crystal & symmetry & theory & remark & result \\
\hline
orthorhombic Pt$_2$MgCa$_2$ & Immm, orthorhombic & r2SCAN & - & unit-cell volume 219.8 Å³; number of formula units Z 2 \\
MgAgAs-type PdErSb & - & r²SCAN+rVV10 & - & unit-cell volume (12 atoms) 273.4 Å³ \\
Pb4Te3S & Pm-3m & PBEsol & - & unit-cell volume (8 atoms) 252.5 Å³ \\
tetragonal CdPbI4 & #123 & PET-MAD-S 1.6 (machine-learned potential) & - & unit-cell volume (6 atoms) 231.5 Å³ \\
orthorhombic AuPt$_2$Sc$_5$ & Pbam, orthorhombic & r2SCAN & - & unit-cell volume (Z = 2) 322.4 Å³ \\
B33 NiZr & Cmcm, orthorhombic & EAM (force field) & doubtful: it relaxed to a cell whose proportions differ from the given one's by over 8% & unit-cell volume 126.7 Å³; number of formula units Z 4; volume per atom 15.84 Å³ \\
tetragonal GaCuO$_2$ & P4mm, tetragonal & PBE+D3(BJ) & - & unit-cell volume (Z = 1) 48.48 Å³ \\
triclinic Au$_2$VNb$_3$ & P-1, triclinic & r2SCAN & - & unit-cell volume 202.7 Å³; number of formula units Z 2 \\
cubic CaSiO$_3$ perovskite & Pm-3m, cubic & MACE-MPA-0 (machine-learned potential) & - & unit-cell volume 46.76 Å³; number of atoms in the cell 5 \\
monoclinic Ga$_3$InN$_4$ & Cm, monoclinic & CHGNet 0.3.0 (machine-learned potential) & - & unit-cell volume (16 atoms) 203.1 Å³ \\
RbCs2TeH & P4/mmm & PBEsol & - & unit-cell volume (5 atoms) 186.5 Å³; volume per atom 37.29 Å³ \\
orthorhombic HfPbO$_3$ & Pbam, orthorhombic & CHGNet 0.3.0 (machine-learned potential) & - & unit-cell volume 572.6 Å³; number of formula units Z 8; volume per atom 14.31 Å³ \\
SiC2N4 & Pn-3m & r²SCAN+D4 & - & unit-cell volume 292.1 Å³; number of atoms in the cell 14 \\
orthorhombic PtIr$_2$Ca$_2$ & Immm, orthorhombic & r2SCAN & - & unit-cell volume (Z = 2) 207.0 Å³ \\
trigonal Zr$_4$Pb$_2$N$_3$ & P-3m1, trigonal & r2SCAN & - & unit-cell volume 158.0 Å³; number of formula units Z 1 \\
CsCl-type TlI & Pm-3m & LDA & - & unit-cell volume 66.89 Å³; number of atoms in the cell 2 \\